Calculated properties

HSE run on YNi4Sb2 [P42/mnm], (100) surface, 11.1 Å film (remark: doubtful: it includes the strain energy of another functional's geometry) finished: surface energy = 1.22 J/m2
r2SCAN+rVV10 run on Li2PtIn [F-43m], (111) surface plane finished: surface energy = 0.97 J/m2
r²SCAN run on Li8Al16Nb5V3N32 [P1], (001) surface plane finished: surface energy = 1.83 J/m2
r2SCAN+rVV10 run on K14Zn3As6O [R-3], (0001) surface plane finished: surface energy = 0.23 J/m2
r²SCAN run on Ag5In2 [Cccm], (101) surface finished: surface energy = 0.80 J/m2
r²SCAN run on Fe13Co3 [Pm-3m], (310) surface finished: surface energy = 2.67 J/m2
HSE12s run on Sc3Zn2Ga [P-3m1], (11-20) surface plane, 7.0 Å thick layer (remark: doubtful: it includes the strain energy of another functional's geometry) finished: surface energy = 1.41 J/m2
r2SCAN+rVV10 run on ordered In0.6Ga0.4As [R3m], (11-23) surface plane (remark: may be polar) finished: surface energy = 0.84 J/m2
r²SCAN run on AlB2-type vanadium diboride, (10-11) surface plane, B termination above V finished: surface energy = 2.15 J/m2
GGA-PBEsol run on CsCl-type ruthenium monosilicide, (211) surface plane finished: surface energy = 2.25 J/m2
r²SCAN run on MgZnScAlS5 [P3m1], (0001) surface plane (remark: may be polar) finished: surface energy = 0.22 J/m2
r²SCAN run on Li4ZrNbTe2O12 [P1], (110) surface plane (remark: perhaps lowered by a distortion) finished: surface energy = 0.69 J/m2
r2SCAN+U+rVV10 run on SrNiO3 (strontium nickelate) [C2/c], (11-1) surface plane, non-spin-polarized finished: surface energy = 1.32 J/m2
r2SCAN+rVV10 run on BaBiO(BO3) [Pnma], (101) surface plane finished: surface energy = 0.46 J/m2
r²SCAN run on TaMnCo4 [F-43m], (111) surface plane finished: surface energy = 2.71 J/m2
r²SCAN run on RbGaSbH [P3m1], (11-20) surface, 6.5 Å film finished: surface energy = 0.39 J/m2
r²SCAN run on Sc5O7 [C2/m], (101) surface plane finished: surface energy = 1.28 J/m2
r2SCAN+rVV10 run on In2TeS5 [Pnma], (101) surface finished: surface energy = 0.36 J/m2
r²SCAN run on NiFe2O4 (diiron nickel tetraoxide) [Imma], (120) surface plane finished: surface energy = 1.24 J/m2
r2SCAN+rVV10 run on ZnSiSb2 [I-42d], (116) surface finished: surface energy = 0.76 J/m2
r²SCAN run on K2Na5F [P-3m1], (01-11) surface finished: surface energy = 0.19 J/m2
r2SCAN+rVV10 run on AgCuZrTe3 [C2/m], (100) surface plane finished: surface energy = 0.37 J/m2
r2SCAN+rVV10 run on HfTiMnNiSi2 [P21/m], (10-1) surface plane finished: surface energy = 2.45 J/m2
HSE12s run on Au3Ag2In [P-6m2], (11-20) surface plane, 5.9 Å thick layer (remark: doubtful: it includes the strain energy of another functional's geometry) finished: surface energy = 0.73 J/m2
r²SCAN run on corundum-type vanadium trioxide [R-3c], (0001) surface plane finished: surface energy = 1.56 J/m2
HSE03 run on LuCuAs2 [P4/nmm], (100) surface plane, 7.6 Å thick layer (remark: doubtful: it includes the strain energy of another functional's geometry) finished: surface energy = 1.21 J/m2
r²SCAN run on AuInO2 [R-3m], (01-12) surface plane, O termination above AuIn finished: surface energy = 0.78 J/m2
r²SCAN run on CeIrZn2 [Cmcm], (131) surface plane finished: surface energy = 1.36 J/m2
r²SCAN run on YCoSi2 [Cmcm], (110) surface plane, Y termination above Si finished: surface energy = 1.65 J/m2
r2SCAN+rVV10 run on orthorhombic indium(II) sulfide, (110) surface plane (remark: perhaps lowered by a distortion) finished: surface energy = 0.66 J/m2
r²SCAN run on Zr3N [P63/mmc], (10-13) surface finished: surface energy = 1.77 J/m2
r²SCAN run on Nb4GaC2 [Cmcm], (130) surface plane finished: surface energy = 2.08 J/m2